Calculated properties

compound, symmetry, theory, DOS(E_F) [per eV per atom]
PdRh2Mg8, "C2/m, no. 12", r2SCAN meta-GGA, 0.32
SnPdPt2, "P4/mmm, no. 123", r2SCAN meta-GGA, 0.20
Al2Cu4Sr, "I4/mcm, no. 140", r2SCAN meta-GGA, 0.42
InPd5La12, "Immm, no. 71", r2SCAN meta-GGA, 0.91
Cr4GeTe8, F-43m, r²SCAN+rVV10, 0.27
NbBaTeO6, "P-31c, no. 163", r2SCAN meta-GGA, 0.24
Pd6Ca5Si6, "Im-3m, no. 229", r2SCAN meta-GGA, 0.32
AgTe2Se4, "P-1, no. 2", r²SCAN+rVV10, 0.38
orthorhombic europium manganite, -, r²SCAN+U, 0.91
Ca4Ag2O, I4/mmm, r2SCAN meta-GGA, 0.29
ordered CaMg0.5Zn1.5Pt2, "P-4m2, no. 115", r2SCAN meta-GGA, 0.33
ZnLaCaGe, "F-43m, no. 216", r2SCAN meta-GGA, 0.73
InMnNa2Se4, "P2/m, no. 10", r2SCAN meta-GGA, 0.22
Zr9O2N4, "P-3c1, no. 165", r2SCAN meta-GGA, 0.37
Pt4Pd7W, "P-1, no. 2", r2SCAN meta-GGA, 0.92
MnRhP, P-62m, r2SCAN meta-GGA, 0.27
Sn3Zn3Sc2, "Pmmm, no. 47", r2SCAN meta-GGA, 0.40
Sc3Pd2Ga9, Immm, r2SCAN meta-GGA, 0.22
Al2NbTi, "I-4m2, no. 119", r2SCAN meta-GGA, 0.66
NiAlAs, F-43m, r2SCAN meta-GGA, 0.21
Hf2RhPt, Cmcm, r2SCAN meta-GGA, 0.43
ZnCo2HfY, "Imm2, no. 44", r2SCAN meta-GGA, 0.54
SnAu6Sb2, "Fdd2, no. 43", r2SCAN meta-GGA, 0.32
AuAgMg2As2, "Pm, no. 6", r2SCAN meta-GGA, 0.051